With r2SCAN+rVV10, we obtain for Rb2NaLiCa4I12 (space group C2/m) a density ρ of 3.67 g/cm^3, a decomposition energy (negative if stable) of 29 meV atom⁻¹ and an atomisation energy per atom of 3.26 eV atom⁻¹.
Calculations on lanthanum copper oxytelluride (space group P4/nmm) with r2SCAN yield a density ρ of 7.02 g/cm^3.
Calculations on BaCa2Ti2H14 (space group I4/mmm) with r2SCAN yield an effective mass of electrons of 1.20 m_e.
With r2SCAN, we obtain for Ba3AlO4 (space group Pnma) an average second-order on-site IFC of Ba atoms of 89 N/m, an average second-order on-site IFC of Al atoms of 459 N/m and an average second-order on-site IFC of O atoms of 156 N/m.
With r2SCAN+rVV10 and r2SCAN, we obtain for C4H7N8NaO3 (space group P-1) a wavenumber of the most intense infrared band of 2909 cm-1, an IIR of the strongest band of 3108 km/mol, a sum of infrared (IR) band intensities of 16102 km/mol and a largest ωLO among the polar modes of 3771 cm-1.
With PBEsol, we obtain for stannite Cu2ZnGeTe4 a formation energy from the elements of -0.14 eV atom⁻¹.
Calculations on Y4RhIr3 (space group P4/mmm) with r2SCAN yield a real part of the dielectric constant at a wavelength of 633 nm of -8.6 and an imaginary part of the dielectric function at 633 nm of 10.
Calculations on Ca4GeSe5 (space group I4) with r2SCAN yield a wavenumber of the lowest-lying optical phonon at the Brillouin zone centre (negative if imaginary) of 50.88 cm-1.
With r2SCAN, we obtain for V3W2Al (space group P4/mmm) a lattice parameter a of 3.123 Å, a c lattice constant of 8.862 Å, a density ρ of 10.52 g/cm^3, a mean nearest-neighbour distance of 2.633 Å and a minimum nearest-neighbour distance of 2.609 Å.
With r2SCAN, we obtain for Y2Au3Ga5 (space group Cmc2_1) an electronic density of states N(EF) with SO coupling of 0.30 per eV per atom.
Calculations on Sn6SiC (space group P3m1) with r2SCAN+rVV10 yield a formation energy from the elements of 0.49 eV atom⁻¹.
Calculations on CsKRb2Te2 (space group P-3m1) with PBEsol yield a wavenumber of the lowest-lying optical phonon at the Brillouin zone centre (negative if imaginary) of 40.43 cm-1, a relative permittivity εr (electronic contribution, averaged over directions) of 4.574 and a n∞ (orientational average) of 2.139.
With r2SCAN, we obtain for amorphous Hf76Al19Nb5 oxide (remark: a learned potential made the glass) a static dielectric constant of 18.220.
With r2SCAN, we obtain for CuPt-ordered In0.5Ga0.5P (remark: signs depend on the cell's orientation) a d33 coefficient for second-harmonic generation of 98.5 pm/V, a d22 coefficient for second-harmonic generation of -42.4 pm/V and a d31 coefficient for second-harmonic generation of -26.7 pm/V.
Calculations on AgCuAuBr4 (space group I-4) with PBEsol+DMFT yield a maximum dynamically screened moment of a d shell in the paramagnetic state of 0.004 Bohr magnetons, a highest instantaneous on-site magnetic moment of the d electrons of 0.162 Bohr magnetons and a QP mass enhancement of 1.000.
With r2SCAN+rVV10, we obtain for P-62m CaAgP(10-10) on F-43m InP(111)B an interface separation energy of 1.68 J/m², a d_min (film–substrate) of 2.20 Å and an interface dipole barrier of -1.51 eV.